DFT results

| compound | space group | case | functional | remark | result | measured |
|---|---|---|---|---|---|---|
| PrRu2P2 | I4/mmm | - | r2SCAN | - | vibrational entropy (50 K) 17.0 J/(mol K); vibrational entropy (100 K) 48.5 J/(mol K); vibrational entropy (200 K) 105.5 J/(mol K); vibrational entropy (298 K) 147.5 J/(mol K); vibrational entropy (600 K) 229.5 J/(mol K); vibrational entropy (1000 K) 292.0 J/(mol K) | - |
| ScZrRu2 | Fm-3m | (110) face, 4.5 Å thin film | PBEsol+DMFT | - | electronic heat capacity coefficient γ 15.776 mJ/(mol K²) | - |
| Zn2PdO4 | Imma | - | r2SCAN | - | vibrational entropy (50 K) 7.7 J/(mol K); vibrational entropy (100 K) 31.5 J/(mol K); vibrational entropy (200 K) 85.4 J/(mol K); vibrational entropy (298 K) 133.0 J/(mol K); vibrational entropy (600 K) 238.0 J/(mol K); vibrational entropy (1000 K) 323.4 J/(mol K) | - |
| amorphous Si82Al18 oxynitride with 67% N | - | - | r²SCAN+rVV10 | a learned potential made the glass | vibrational entropy at 300 K 1.31 k_B per atom; zero-point energy 107 meV/atom | - |
| spinel Co2MnS4 | - | - | r2SCAN | - | vibrational entropy (50 K) 7.0 J/(mol K); vibrational entropy (100 K) 32.9 J/(mol K); vibrational entropy (200 K) 100.8 J/(mol K); vibrational entropy (298 K) 156.8 J/(mol K); vibrational entropy (600 K) 269.5 J/(mol K); vibrational entropy (1000 K) 357.0 J/(mol K) | - |
| CrWSi4 | F222 | - | PBEsol+DMFT | - | electronic heat capacity coefficient γ 2.154 mJ/(mol K²) | - |
| CuNbAl2 | P4/mmm | - | r2SCAN | - | lowest optical phonon at the zone centre (negative if imaginary) 146.7 cm⁻¹; mean linear thermal expansion coefficient at 300 K 9.209 10⁻⁶/K; thermal expansion coefficient across the c axis at 300 K 9.473 10⁻⁶/K; thermal expansion coefficient along the c axis at 300 K 8.680 10⁻⁶/K; mean Grüneisen parameter at 300 K 1.612; heat capacity at constant pressure at 300 K 91.08 J/(mol K) | - |
| Ag3PtCl6F2 | C2/m | - | r2SCAN | - | energy above hull 43 meV/atom; cohesive energy 2.78 eV/atom; states at Fermi level 0.22 per eV per atom; unenhanced Sommerfeld coefficient 6.4 mJ/(mol K²); density 4.97 g/cm³; formation energy with spin-orbit coupling -0.800 eV/atom | - |
| Nb3CrMn8 | Cm | - | r2SCAN | - | cohesive energy 4.00 eV/atom; states at Fermi level 0.61 per eV per atom; unenhanced Sommerfeld coefficient 17.4 mJ/(mol K²); density 7.32 g/cm³ | - |
| Ga5P3Se2S | Pmm2 | - | r2SCAN | - | isochoric heat capacity (50 K) 66 J/(mol K); isochoric heat capacity (100 K) 141 J/(mol K); isochoric heat capacity (200 K) 218 J/(mol K); isochoric heat capacity (298 K) 245 J/(mol K); isochoric heat capacity (600 K) 266 J/(mol K); isochoric heat capacity (1000 K) 272 J/(mol K) | - |
| CuZn6Ga2 | Immm | - | r2SCAN | - | energy above hull 92 meV/atom; cohesive energy 1.99 eV/atom; states at Fermi level 0.30 per eV per atom; unenhanced Sommerfeld coefficient 6.30 mJ/(mol K²); density 6.63 g/cm³ | - |
| Y4SbS2 | Cmcm | - | r2SCAN | - | energy above hull 10 meV/atom; cohesive energy 5.27 eV/atom; states at Fermi level 0.32 per eV per atom; unenhanced Sommerfeld coefficient 5.32 mJ/(mol K²); density 5.18 g/cm³; formation energy with spin-orbit coupling -1.711 eV/atom | - |
| Yb2Pd3Ge5 | Ibam | - | r2SCAN | - | energy above hull 4 meV/atom; cohesive energy 4.24 eV/atom; states at Fermi level 0.48 per eV per atom; unenhanced Sommerfeld coefficient 11.3 mJ/(mol K²); density 9.22 g/cm³; formation energy with spin-orbit coupling -0.662 eV/atom | density = 9.23 g/cm³ (U2Co3Si5 type, 298 K, X-ray density, powder XRD Rietveld) |
| HfTi3CN3 | Pm-3m | - | PET-OMAD-S (machine-learned potential) | - | lowest optical phonon at the zone centre (negative if imaginary) 193.5 cm⁻¹; mean linear thermal expansion coefficient at 300 K 6.670 10⁻⁶/K; mean Grüneisen parameter at 300 K 1.655; heat capacity at constant pressure at 300 K 148.16 J/(mol K); entropy at 298.15 K 127.44 J/(mol K) | - |
| Ba2In2O5 | C2/m | - | r2SCAN | - | vibrational entropy (50 K) 27.9 J/(mol K); vibrational entropy (100 K) 82.8 J/(mol K); vibrational entropy (200 K) 179.1 J/(mol K); vibrational entropy (298 K) 251.1 J/(mol K); vibrational entropy (600 K) 395.1 J/(mol K); vibrational entropy (1000 K) 506.7 J/(mol K) | - |
| IrZn2Ga | P6_3/mmc | - | r2SCAN | - | energy above hull 28 meV/atom; cohesive energy 3.55 eV/atom; states at Fermi level 0.46 per eV per atom; unenhanced Sommerfeld coefficient 4.32 mJ/(mol K²); density 10.62 g/cm³; formation energy with spin-orbit coupling -0.321 eV/atom | - |
| CaCuF4 | I4/mcm | - | r2SCAN | - | isochoric heat capacity (50 K) 21.0 J/(mol K); isochoric heat capacity (100 K) 61.2 J/(mol K); isochoric heat capacity (200 K) 108.6 J/(mol K); isochoric heat capacity (298 K) 127.8 J/(mol K); isochoric heat capacity (600 K) 143.4 J/(mol K); isochoric heat capacity (1000 K) 147.6 J/(mol K) | - |
| Ti2Ni2GeSi | P4mm | - | PBEsol+DMFT | - | electronic heat capacity coefficient γ 10.242 mJ/(mol K²) | - |
| La2Cu4GaSn3 | P-4m2 | - | r2SCAN | - | energy above hull 0.0 meV/atom; cohesive energy 4.11 eV/atom; states at Fermi level 0.38 per eV per atom; unenhanced Sommerfeld coefficient 8.9 mJ/(mol K²); density 7.71 g/cm³; formation energy with spin-orbit coupling -0.508 eV/atom | - |
| Sr3Zn2Ga9 | Immm | - | r2SCAN | - | energy above hull 85 meV/atom; cohesive energy 2.81 eV/atom; states at Fermi level 0.31 per eV per atom; unenhanced Sommerfeld coefficient 10.4 mJ/(mol K²); density 5.86 g/cm³ | - |
| Y4As3 | R-3m | - | r²SCAN+rVV10 | - | energy above hull 51 meV/atom; cohesive energy 5.31 eV/atom; states at Fermi level 0.44 per eV per atom; unenhanced Sommerfeld coefficient 7.21 mJ/(mol K²); density 5.16 g/cm³ | - |
| AgCdBeInTe4 | I-4 | - | a learned potential, harmonic, on a structure that the potential relaxed and DFT didn't | - | zero-point energy by a learned potential 27.3 meV per atom; vibrational entropy at 298 K by a learned potential 331.2 J/(mol K) | - |
| Sc3Pd2Zn7 | R-3m | - | r2SCAN | - | energy above hull 54 meV/atom; cohesive energy 3.01 eV/atom; states at Fermi level 0.63 per eV per atom; unenhanced Sommerfeld coefficient 17.6 mJ/(mol K²); density 6.85 g/cm³ | - |
| NbV3Cr4 | P4/mmm | - | r2SCAN | - | energy above hull 101 meV/atom; cohesive energy 4.22 eV/atom; states at Fermi level 0.93 per eV per atom; unenhanced Sommerfeld coefficient 17.52 mJ/(mol K²); density 6.98 g/cm³ | - |